Computed values

CdHgS2 (space group Cm) was studied in r²SCAN, where its relative energy vs. Pna21 ordering equals -0.544 meV atom⁻¹.